DFT results

Within DFT (LDA), cubic Ru-Rh-Ag-Al compound RuRhAgAl (F-43m) is found to have a volume of the unit cell of 222.7 Å³ and a number of atoms in the cell of 16.
Within DFT (PBEsol), K2NiF4-type MnSr₂O₄ is found to have a unit-cell volume of 175.6 Å³ and a number of formula units Z of 2.
monoclinic AuI₂ (gold iodide) (C2/m) was studied in r²SCAN+rVV10, where its unit cell volume (6 atoms) equals 208.0 Å³.
Within MACE-MPA-0 (machine-learned potential), L12 Pt₃Hf is found to have a unit cell volume of 65.24 Å³ and a number of formula units Z of 1.
Within BEEF-vdW, cubic Zr-V-Mo compound Zr₂VMo (Fm-3m) (remark: not the ground state) is found to have a volume of the unit cell (16 atoms) of 304.8 Å³ and a volume per atom of 19.05 Å³.
Within PET-MAD-S 1.6 (machine-learned potential), Zn4CdS3Se2 (R3m) is found to have a cell volume V (hexagonal axes, 30 atoms) of 538.9 Å³.
Within r²SCAN+rVV10, LiTlIn2 (Fm-3m) is found to have a unit cell volume (Z = 4) of 392.6 Å³ and a volume per atom of 24.54 Å³.
PbHfF6 (P-6) was studied in r²SCAN+rVV10, where its volume of the unit cell equals 114.3 Å³ and its number of atoms in the cell equals 8.
Within DFT (PBE), orthorhombic Pt₂GeSi (Pmc2₁) is found to have a cell volume V of 129.3 Å³ and a number of formula units Z of 2.
trigonal ZrTiO₂ (zirconium titanium oxide) (P321) was studied in MACE-MPA-0 (machine-learned potential), where its volume of the unit cell (12 atoms) equals 141.5 Å³ and its volume per atom equals 11.79 Å³.
Within r²SCAN+U, monoclinic CrTcO₄ (chromium technetium oxide) (P2₁/c) is found to have a volume of the conventional unit cell of 124.4 Å³, a number of formula units Z of 2 and a volume per atom of 10.37 Å³.
orthorhombic Zr₂NbN₃ (zirconium niobium nitride) (Immm) was studied in MACE-MPA-0 (machine-learned potential), where its unit cell volume equals 141.9 Å³ and its number of formula units Z equals 2.
orthorhombic Sn₂SiGe (Imm2) was studied in GFN1-xTB (tight binding), where its volume of the conventional unit cell equals 444.8 Å³, its number of atoms in the cell equals 16 and its volume per atom equals 27.80 Å³.
Within r²SCAN+U, hexagonal Al₂Sc₂FeO₆N (P6₃mc) is found to have a volume of the unit cell of 254.9 Å³ and a number of formula units Z of 2.
Mg3Ir2RhGa3 (P-62m) was studied in r²SCAN+SOC, where its unit cell volume equals 139.2 Å³ and its number of atoms in the cell equals 9.
Within GFN1-xTB (tight binding), tetragonal Ga₈N₇Sb (I-42m) is found to have a unit cell volume of 463.3 Å³ and a number of formula units Z of 2.